Calculated properties

Ba₂O₅Y₂ [C2/m], substitutional manganese on the yttrium site by r2SCAN with HSE06 band edges (remark: further charges may be stable) -> emission width at 300 K (hole capture at charge -1) 0.68 eV
β-sodium borohydride [P42/nmc], point defect Cu_i by r2SCAN with HSE06 band edges (remark: further charges may be stable) -> emission width at 300 K (hole capture at charge -1) 0.78 eV
β-GaS [P63/mmc], Cl on S's site by r2SCAN+rVV10 with HSE06 band edges -> emission width at 300 K (hole capture at charge 0) 0.43 eV
Sr2ZnO3 [Pnma], point defect Zn_Sr, multiplicity 4, Wyckoff letter c, fractional position 0.22, 0.25, 0.95 by r2SCAN with HSE06 band edges -> emission width at 300 K (electron capture at charge +1) 0.54 eV
Na4MgTeO6 [C2], point defect O_i by r2SCAN with HSE06 band edges -> emission width at 300 K (electron capture at charge +1) 0.81 eV
orthorhombic calcium silicon nitride, point defect Si_i by r2SCAN with HSE06 band edges -> emission width at 300 K (hole capture at charge -1) 0.57 eV
CsKZrS3 [C2/c], point defect Al_Zr by r2SCAN+rVV10 with HSE06 band edges -> emission width at 300 K (electron capture at charge 0) 0.59 eV
Cd3ZnSe4 [P-43m], point defect Se_i by r2SCAN+rVV10 with HSE06 band edges -> emission width at 300 K (electron capture at charge +1) 0.27 eV
Ca5ZnO6 [C2/m], point defect V_O, Wyckoff position 8j (0.24, 0.34, 0.75) by r2SCAN with HSE06 band edges (remark: further charges may be stable) -> emission width at 300 K (hole capture at charge +1) 0.61 eV
GaAlTe3 [Cc], point defect V_Ga by r2SCAN+rVV10 with HSE06 band edges -> emission width at 300 K (electron capture at charge 0) 0.34 eV
brownmillerite-type dicalcium aluminate, point defect V_Ca by r2SCAN with HSE06 band edges (remark: further charges may be stable) -> emission width at 300 K (electron capture at charge -1) 0.70 eV
lithium tantalate (LiTaO3) [Pnma], point defect V_O, multiplicity 4, Wyckoff letter c, fractional position 0.39, 0.25, 0.69 by r2SCAN with HSE06 band edges (remark: further charges may be stable) -> emission width at 300 K (hole capture at charge +1) 0.63 eV
KErO2 [R-3m], N on O's site by r2SCAN with HSE06 band edges -> emission width at 300 K (electron capture at charge 0) 0.62 eV
scandium tellurate (Sc2TeO6) [P42/mnm], point defect Te_Sc by r2SCAN with HSE06 band edges (remark: further charges may be stable) -> emission width at 300 K (electron capture at charge +3) 0.63 eV
TlPt2Se3 [P-3m1], point defect N_Se by r2SCAN with HSE06 band edges -> emission width at 300 K (hole capture at charge -1) 0.26 eV
alpha-magnesium pyrovanadate [P21/c], point defect Si_V, atomic position 4e: 0.19, 0.02, 0.81 by r2SCAN with HSE06 band edges (remark: further charges may be stable) -> emission width at 300 K (electron capture at charge 0) 0.69 eV